r2SCAN+rVV10 gives Cs2HgSnS4 (P-1) a net magnetization of 0.00 μB per atom.
r2SCAN+U gives CuLaCsO₃ (C2/m) a net magnetization of 0.00 μB per atom.
mBEEF predicts that the (110) surface of HfFePtAl (F-43m) (4.4 Å film) has a net magnetization of 0.37 μB per atom.
DFT (r2SCAN) predicts that Nb₂TiTe₄ (C2/m) has a net magnetization of 0.19 μB per atom.
DFT (r2SCAN) predicts that Zn₈V (I4/mmm) has a net magnetization of 0.00 μB per atom.
DFT (r2SCAN) predicts that ZrCo₂Ge (Fm3̄m) has a net magnetization of 0.50 μB per atom.
DFT (r2SCAN) gives beta-TiBa₂O₄ a net magnetization of 0.00 μB per atom.
DFT (r2SCAN) predicts that Mn₁₃Si₂ (P1̄) has a net magnetization of 0.00 μB per atom.
r2SCAN+rVV10 predicts that BiMgCdAlTe2 (R3m) has a net magnetization of 0.00 μB per atom.
DFT (r2SCAN) predicts that IrCd₃O₆ (P2/c) has a net magnetization of 0.00 μB per atom.
N12-SX gives AgErTe₂ (P4̄2₁m) (at 4 GPa) a net magnetization of 0.75 μB per atom.
DFT (r2SCAN) gives Ba₄LiGe₂ON₅ (P1) a net magnetization of 0.00 μB per atom.